Simulation summary

* HfCoNiSn [F4̄3m]: r²SCAN 5d orbital population per Hf atom (occupied states) 3.3, E_F-referenced center of mass of the occupied Hf 5d partial DOS -3.20 eV, 3d orbital population per Co atom (occupied states) 7.9, E_F-referenced center of mass of the occupied Co 3d partial DOS -2.59 eV, 3d orbital population per Ni atom (occupied states) 8.9, E_F-referenced center of mass of the occupied Ni 3d partial DOS -2.43 eV
* C17H17NO3 [P21/m]: r²SCAN+rVV10 2p orbital population per C atom (occupied states) 2.8, VBM-referenced center of mass of the occupied C 2p partial DOS -4.57 eV, 1s orbital population per H atom (occupied states) 0.7, VBM-referenced center of mass of the occupied H 1s partial DOS -4.73 eV, 2p orbital population per O atom (occupied states) 4.3, VBM-referenced center of mass of the occupied O 2p partial DOS -4.28 eV
* HfPd₅ [C2/m]: r²SCAN 5d orbital population per Hf atom (occupied states) 2.6, E_F-referenced center of mass of the occupied Hf 5d partial DOS -3.25 eV, 4d orbital population per Pd atom (occupied states) 9.3, E_F-referenced center of mass of the occupied Pd 4d partial DOS -2.90 eV
* CeRu₄Sn₆ [I4̄2m]: r²SCAN 5d orbital population per Ce atom (occupied states) 2.2, E_F-referenced center of mass of the occupied Ce 5d partial DOS -2.37 eV, 4f orbital population per Ce atom (occupied states) 1.1, E_F-referenced center of mass of the occupied Ce 4f partial DOS -0.50 eV, 4d orbital population per Ru atom (occupied states) 7.6, E_F-referenced center of mass of the occupied Ru 4d partial DOS -1.97 eV